Na3ReO5 [P3_121]
functional: r²SCAN
shear modulus G: 23.6 GPa
modulus of elasticity: 61.3 GPa
Poisson's ratio (μ): 0.30
mass density: 4.71 g/cc
bulk modulus B: 50.2 GPa
A_U: 0.15

Mn(SeO3)2 [P2_1/c]
functional: r²SCAN+U
shear modulus G: 28.8 GPa
modulus of elasticity: 69.9 GPa
Poisson's ratio (μ): 0.22
mass density: 4.07 g/cc
bulk modulus B: 36.3 GPa
A_U: 4.1

Hf6Ta3Sn4C6 [P-3m1]
functional: PBEsol
shear modulus G: 92 GPa
modulus of elasticity: 231 GPa

Sc2MgPd4Al [R-3m]
functional: r²SCAN
shear modulus G: 40.0 GPa
modulus of elasticity: 108 GPa
Poisson's ratio (μ): 0.36
mass density: 7.18 g/cc
bulk modulus B: 125 GPa
A_U: 0.66

antiperovskite Mn3IrN [Pm-3m]
functional: r²SCAN
shear modulus G: 105 GPa
modulus of elasticity: 263 GPa
Poisson's ratio (μ): 0.25
mass density: 10.2 g/cc
bulk modulus B: 174 GPa
A_U: 0.01

ZrPdZn4 [P6/mmm]
functional: r²SCAN
shear modulus G: 55.8 GPa
modulus of elasticity: 146 GPa
Poisson's ratio (μ): 0.31
mass density: 8.25 g/cc
bulk modulus B: 125 GPa
A_U: 0.32

Y2AlGe2 [P4/mbm]
functional: r²SCAN
shear modulus G: 51.0 GPa
modulus of elasticity: 127 GPa
Poisson's ratio (μ): 0.24
mass density: 5.51 g/cc
bulk modulus B: 80.5 GPa
A_U: 0.90

Pd12AuIn3 [P4/mmm]
functional: r²SCAN
shear modulus G: 42.3 GPa
modulus of elasticity: 117 GPa
Poisson's ratio (μ): 0.38
mass density: 11.9 g/cc
bulk modulus B: 165 GPa
A_U: 2.3

PtAu2Zn [P4/mmm]
functional: r²SCAN
shear modulus G: 54.5 GPa
modulus of elasticity: 148 GPa
Poisson's ratio (μ): 0.36
mass density: 17.1 g/cc
bulk modulus B: 177 GPa
A_U: 0.44

Fe8Al2Si [C2/m]
functional: r²SCAN
shear modulus G: 54.5 GPa
modulus of elasticity: 146 GPa
Poisson's ratio (μ): 0.34
mass density: 6.66 g/cc
bulk modulus B: 148 GPa
A_U: 8.8

LaPtSi3 [I4mm]
functional: r²SCAN
shear modulus G: 64.6 GPa
modulus of elasticity: 165 GPa
Poisson's ratio (μ): 0.28
mass density: 7.56 g/cc
bulk modulus B: 124 GPa
A_U: 0.09

LaPt5Ge2 [Immm]
functional: r²SCAN
shear modulus G: 50.7 GPa
modulus of elasticity: 139 GPa
Poisson's ratio (μ): 0.37
mass density: 14.7 g/cc
bulk modulus B: 170 GPa
A_U: 0.55

NaLiCaMgP2 [P3m1]
functional: r²SCAN
shear modulus G: 39 GPa
modulus of elasticity: 93 GPa

TbS2 [P4/nmm]
functional: r²SCAN
shear modulus G: 48.4 GPa
modulus of elasticity: 125 GPa
Poisson's ratio (μ): 0.29
mass density: 6.21 g/cc
bulk modulus B: 98.7 GPa
A_U: 0.32

MgSc2HfN4 [P2/m]
functional: r²SCAN
shear modulus G: 165 GPa
modulus of elasticity: 394 GPa
Poisson's ratio (μ): 0.19
mass density: 6.44 g/cc
bulk modulus B: 212 GPa
A_U: 0.09

VMoRh2 [Cmmm]
functional: r²SCAN
shear modulus G: 126 GPa
modulus of elasticity: 327 GPa
Poisson's ratio (μ): 0.30
mass density: 10.5 g/cc
bulk modulus B: 271 GPa
A_U: 1.2

Ag3(NO3)2(SCN) [P-1]
functional: r²SCAN
shear modulus G: 7.1 GPa
modulus of elasticity: 19.8 GPa
Poisson's ratio (μ): 0.40
mass density: 4.33 g/cc
bulk modulus B: 29.5 GPa
A_U: 1.7
observed: density = 4.4 g/cm³ (single crystal, X-ray density, X-ray diffraction)

Ti2Fe3Ga [P6_3/mmc]
functional: r²SCAN
shear modulus G: 85 GPa
modulus of elasticity: 212 GPa

Y3Ni2Sn4 [C2/m]
functional: r²SCAN
shear modulus G: 42.2 GPa
modulus of elasticity: 108 GPa
Poisson's ratio (μ): 0.28
mass density: 7.01 g/cc
bulk modulus B: 82.2 GPa
A_U: 1.1

CaNi2Ga5 [Immm]
functional: r²SCAN
shear modulus G: 49.0 GPa
modulus of elasticity: 124 GPa
Poisson's ratio (μ): 0.26
mass density: 6.40 g/cc
bulk modulus B: 86.3 GPa
A_U: 0.18

Ba2Cu2ThS5 [C2/m]
functional: r²SCAN
shear modulus G: 30.0 GPa
modulus of elasticity: 75.6 GPa
Poisson's ratio (μ): 0.26
mass density: 5.49 g/cc
bulk modulus B: 52.1 GPa
A_U: 0.59

ScNi5Sb [P4/mmm]
functional: r²SCAN
shear modulus G: 56.9 GPa
modulus of elasticity: 152 GPa
Poisson's ratio (μ): 0.33
mass density: 7.92 g/cc
bulk modulus B: 150 GPa
A_U: 0.73

CsTmZnSe3 [Cmcm]
functional: r²SCAN+rVV10
shear modulus G: 20.6 GPa
modulus of elasticity: 50.5 GPa
Poisson's ratio (μ): 0.23
mass density: 5.78 g/cc
bulk modulus B: 29.2 GPa
A_U: 0.96
observed: density = 5.711 g/cm³ (orthorhombic, 153 K, X-ray density from lattice parameters)

La3CuSnSe7 [P6_3]
functional: r²SCAN+rVV10
shear modulus G: 27.2 GPa
modulus of elasticity: 70.0 GPa
Poisson's ratio (μ): 0.29
mass density: 6.09 g/cc
bulk modulus B: 54.5 GPa
A_U: 0.36
observed: density = 6.1208 g/cm³ (hexagonal, calculated from X-ray cell)

Rb2PtTe2 [Immm]
functional: r²SCAN+rVV10
shear modulus G: 10.3 GPa
modulus of elasticity: 27.5 GPa
Poisson's ratio (μ): 0.33
mass density: 6.01 g/cc
bulk modulus B: 25.9 GPa
A_U: 9.2

Na8HfP4 [Fd-3m]
functional: r²SCAN
shear modulus G: 15.2 GPa
modulus of elasticity: 39.0 GPa
Poisson's ratio (μ): 0.28
mass density: 2.58 g/cc
bulk modulus B: 29.3 GPa
A_U: 0.25

Ta5Co4P4 [I4/m]
functional: r²SCAN
shear modulus G: 131 GPa
modulus of elasticity: 335 GPa
Poisson's ratio (μ): 0.28
mass density: 12.4 g/cc
bulk modulus B: 248 GPa
A_U: 0.05

C4H6O3N2 [P212121]
functional: r²SCAN+D4
shear modulus G: 7 GPa
modulus of elasticity: 17 GPa

Sc3Nb2WC6 [C2/m]
functional: r²SCAN
shear modulus G: 189 GPa
modulus of elasticity: 451 GPa
Poisson's ratio (μ): 0.20
mass density: 6.92 g/cc
bulk modulus B: 247 GPa
A_U: 0.04

AgGaTeSe [I2_12_12_1]
functional: r²SCAN+rVV10
shear modulus G: 16 GPa
modulus of elasticity: 43 GPa

GeS [P4/m]
functional: r²SCAN+rVV10
shear modulus G: 8.8 GPa
modulus of elasticity: 22.7 GPa
Poisson's ratio (μ): 0.28
mass density: 3.47 g/cc
bulk modulus B: 13.5 GPa
A_U: 3.5
observed: GeS (alpha-SnS type, Pnma): bulk modulus = 40.7 GPa; GeS (amorphous): density = 3.31 g/cm³

Ag2CuInS4 [I-4]
functional: r²SCAN
shear modulus G: 11.3 GPa
modulus of elasticity: 32.1 GPa
Poisson's ratio (μ): 0.42
mass density: 4.93 g/cc
bulk modulus B: 67.2 GPa
A_U: 2.8